Calculated properties

SnPF7 (P1) was studied in r2SCAN+rVV10 and r2SCAN, where its strongest infrared line wavenumber equals 772 cm⁻¹, its highest infrared intensity among the vibrational modes equals 719 km/mol, its total infrared intensity equals 3666 km/mol and its wavenumber of the highest-lying longitudinal polar phonon equals 923 cm⁻¹.
Within r2SCAN+rVV10, ordered Cs0.5Li0.5AcS2 (Cmcm) is found to have an energy separation ΔE to the next valence band of 0.00 eV.
Within DFT (r2SCAN), In3CoLa3Si2 (P-62m) is found to have a La 5d PDOS at EF (states/eV/La atom) of 0.49, a La 4f PDOS at EF (states/eV/La atom) of 0.040, a Co 3d PDOS at EF (states/eV/Co atom) of 0.40, an In 5s PDOS at EF (states/eV/In atom) of 0.013, an In 5p PDOS at EF (states/eV/In atom) of 0.12 and a Si 3p PDOS at EF (states/eV/Si atom) of 0.080.
Within r2SCAN+U, CoGeTeO6 (P-31c) is found to have a me* in the ab plane of 0.33 m_e and a conduction-band effective mass along c of 0.43 m_e.
Within DFT (r2SCAN), Cu4U2As5 (I4/mmm) is found to have a Vzz at the Cu nucleus of 0.27 ×10²¹ V/m², an electric field gradient asymmetry η at the copper nucleus of 0.09, a size of the Cu NMR quadrupolar coupling CQ of 1.41 MHz and a highest nuclear quadrupole resonance frequency of copper of 0.708 MHz.
BiLuO2 (R-3m) was studied in DFT (r2SCAN), where its distance between the nearest lutetium and oxygen atoms equals 2.24 Å and its distance between the nearest bismuth and oxygen atoms equals 2.39 Å.
Pt3Ni5 (P4/mmm) was studied in DFT (r2SCAN), where its ratio of absorption cross-section to particle volume for a small sphere suspended in water at wavelengths of 400 to 700 nm equals 14 μm²/μm³ and its ratio of absorption cross-section to particle volume for a small sphere suspended in water at wavelengths of 700 to 1350 nm equals 2.9 μm²/μm³.
The (110) surface of YZn4Ga2 (Cmmm) (3.9 Å film) was studied in DFT-PBEsol, where its electronic density of states near the Fermi level (within about 0.2 eV) equals 0.607 states/eV per atom.
Within SevenNet-0 (machine-learned potential), TiSi3C4 (P-4m2) is found to have a single-crystal elastic constant C44 of 97.13 GPa, a Poisson's ratio (Voigt–Reuss–Hill average) of 0.319, a longitudinal sound speed in the polycrystalline material of 9.602 km s⁻¹, a vt (polycrystal) of 4.947 km s⁻¹ and a θD from elastic constants of 740.3 K.
SrZrAs2O8 (C2/m) was studied in DFT (r2SCAN), where its CBM effective mass equals 1.10 m_e.
the Cu3Au(110)/CrSb(0001) interface was studied in r2SCAN+rVV10, where its work of separation (WoS) equals 2.85 J/m^2, its minimum atom–atom distance between film and substrate equals 2.46 Å and its contact potential difference V_CPD equals 0.97 eV.
Tc4MoSi3 (Cmcm) was studied in DFT (r2SCAN), where its magnetic moment equals 0.00 μB per atom.
Within DFT (r2SCAN), Rb2BiMoO4(PO4) (Ibca) is found to have a Vzz at the P nucleus of 1.51 ×10²¹ V/m² and an electric field gradient asymmetry η at the phosphorus nucleus of 0.28.
Within r2SCAN+rVV10, SbNH3F6 (C2/c) is found to have a volume per atom of 10.4 Å³ per atom.
Within HSE06 + SOC, hole-type charge carriers in Ga2SrB2O7 (Cmcm) is found to have a thermopower at room temperature for a doping level of 1e+18 cm⁻³ of 747 μV/K, a thermopower at room temperature for a doping level of 1e+19 cm⁻³ of 549 μV/K, a thermopower at room temperature for a doping level of 1e+20 cm⁻³ of 352 μV/K and a thermopower at room temperature for a doping level of 1e+21 cm⁻³ of 170 μV/K.
FePrO3 (Pnma) was studied in r2SCAN+U, where its single-crystal elastic constant C11 equals 242 GPa, its single-crystal elastic constant C12 equals 123 GPa, its single-crystal elastic constant C13 equals 138 GPa, its single-crystal elastic constant C22 equals 291 GPa, its single-crystal elastic constant C23 equals 137 GPa and its single-crystal elastic constant C33 equals 305 GPa.